Simulation summary

Cu4Si (I4/m), +1% uniaxial strain along [110], other dimensions held
functional: OFR2
near-Fermi-level density of states (DOS, window half-width ≈ 0.2 eV): 0.259 states/eV per atom

Ni2Ge (P-62m)
functional: DFT (PBEsol)
near-Fermi-level density of states (DOS, window half-width ≈ 0.2 eV): 0.392 states/eV per atom

La8Ag2Al (110) surface (No. 12), 4.9 Å film
functional: DFT (PBEsol)
near-Fermi-level density of states (DOS, window half-width ≈ 0.2 eV): 1.709 states/eV per atom

IrAl8 (I4/mmm), at 5 GPa
functional: DFT (PBEsol)
near-Fermi-level density of states (DOS, window half-width ≈ 0.2 eV): 0.427 states/eV per atom

Sc2FeAl4Sn2 (No. 139)
functional: DFT (PBEsol)
near-Fermi-level density of states (DOS, window half-width ≈ 0.2 eV): 0.336 states/eV per atom
G_Hill: 41.45 GPa
Hill Young's modulus E_H: 107.8 GPa
single-crystal elastic constant C11: 175.7 GPa
single-crystal elastic constant C12: 48.14 GPa
single-crystal elastic constant C13: 45.71 GPa

Pd3Sn4 (No. 12)
functional: DFT (PBEsol)
near-Fermi-level density of states (DOS, window half-width ≈ 0.2 eV): 0.350 states/eV per atom

dititanium nitride (Ti2N) (No. 164), +2.4% shear strain between [11-20] and [1-100]
functional: DFT (PBEsol)
near-Fermi-level density of states (DOS, window half-width ≈ 0.2 eV): 1.069 states/eV per atom
Fermi velocity averaged over the Fermi surface: 2.117 10⁵ m/s
strain-induced change in total energy: 3.172 meV atom⁻¹
shearing stress: 3.643 GPa

Ti3Ga3Al2 (No. 47)
functional: mBEEF
near-Fermi-level density of states (DOS, window half-width ≈ 0.2 eV): 0.504 states/eV per atom

Cu2In3Bi2 (No. 12)
functional: DFT (PBEsol)
near-Fermi-level density of states (DOS, window half-width ≈ 0.2 eV): 0.352 states/eV per atom
G_Hill: 20.31 GPa
Hill Young's modulus E_H: 54.99 GPa
VRH Poisson's ratio: 0.353
longitudinal sound speed in the polycrystalline material: 3.103 km/s
polycrystalline transverse sound velocity: 1.477 km/s

RuRhAlSi (110) surface (No. 216), 8.3 Å film
functional: vdW-DF3-opt1
near-Fermi-level density of states (DOS, window half-width ≈ 0.2 eV): 0.422 states/eV per atom

SrIrIn2 (Cmcm)
functional: rSCAN
near-Fermi-level density of states (DOS, window half-width ≈ 0.2 eV): 0.481 states/eV per atom

TiWCSi (R3m), +1.2% biaxial strain in the (0001) plane
functional: MGGAC
near-Fermi-level density of states (DOS, window half-width ≈ 0.2 eV): 0.624 states/eV per atom
Fermi velocity averaged over the Fermi surface: 3.740 10⁵ m/s

LaYAgCu (No. 216)
functional: r2SCAN+SOC
near-Fermi-level density of states (DOS, window half-width ≈ 0.2 eV): 0.685 states/eV per atom
Fermi velocity averaged over the Fermi surface: 4.229 10⁵ m/s

B2 NiMn, +4.5% uniaxial strain along [111]
functional: DFT (PBEsol)
near-Fermi-level density of states (DOS, window half-width ≈ 0.2 eV): 0.784 states/eV per atom
Fermi velocity averaged over the Fermi surface: 3.236 10⁵ m/s
spin polarization near the Fermi level: -63.60 %
maximum atom-resolved spin moment: 3.454 Bohr magnetons
strain-induced change in total energy: 18.73 meV atom⁻¹
longitudinal stress in uniaxial tension (+) or compression (−): 10.74 GPa

Co4Pt3Pd2Ni (No. 123)
functional: DFT (r2SCAN)
near-Fermi-level density of states (DOS, window half-width ≈ 0.2 eV): 0.895 states/eV per atom
spin polarization near the Fermi level: -67.29 %
maximum atom-resolved spin moment: 2.175 Bohr magnetons

MgNbSb (No. 129)
functional: DFT (PBEsol)
near-Fermi-level density of states (DOS, window half-width ≈ 0.2 eV): 0.858 states/eV per atom
ħω_p (directional average): 2.827 eV
free-carrier plasma energy in the ab plane: 3.151 eV
c-axis unscreened plasma energy: 2.029 eV
⟨ρλ⟩ (orientational average): 16.72 10⁻¹⁶ Ω m²
in-plane ρ_0 × λ (⊥ c): 14.10 10⁻¹⁶ Ω m²

strontium triarsenide (SrAs3) (No. 12)
functional: WC
near-Fermi-level density of states (DOS, window half-width ≈ 0.2 eV): 0.112 states/eV per atom

B2 IrAl, -0.75% uniaxial strain along [001]
functional: hybrid DFT (HSE06)
near-Fermi-level density of states (DOS, window half-width ≈ 0.2 eV): 0.142 states/eV per atom
strain-induced change in total energy: 0.884 meV atom⁻¹
longitudinal stress in uniaxial tension (+) or compression (−): -2.802 GPa

Ni2CuZn (No. 225)
functional: DFT (LDA)
near-Fermi-level density of states (DOS, window half-width ≈ 0.2 eV): 0.266 states/eV per atom
Fermi velocity averaged over the Fermi surface: 6.284 10⁵ m/s

TiMo2Si2C5 (No. 156)
functional: r2SCAN+SOC
near-Fermi-level density of states (DOS, window half-width ≈ 0.2 eV): 0.343 states/eV per atom

ScAgCu4 (No. 216)
functional: LDA+U
near-Fermi-level density of states (DOS, window half-width ≈ 0.2 eV): 0.608 states/eV per atom

TiPt3 (No. 139)
functional: DFT (r2SCAN)
near-Fermi-level density of states (DOS, window half-width ≈ 0.2 eV): 0.538 states/eV per atom
Fermi velocity averaged over the Fermi surface: 3.654 10⁵ m/s
ħω_p (directional average): 4.222 eV
free-carrier plasma energy in the ab plane: 3.753 eV
c-axis unscreened plasma energy: 5.030 eV
⟨ρλ⟩ (orientational average): 14.70 10⁻¹⁶ Ω m²

ordered Al0.5Ga0.5 (No. 166), on the lattice of MgGa
functional: PBEsol+SOC
near-Fermi-level density of states (DOS, window half-width ≈ 0.2 eV): 0.411 states/eV per atom
Fermi velocity averaged over the Fermi surface: 13.65 10⁵ m/s

BaLaPd2P2 (P-3m1)
functional: optB86b-vdW
near-Fermi-level density of states (DOS, window half-width ≈ 0.2 eV): 0.267 states/eV per atom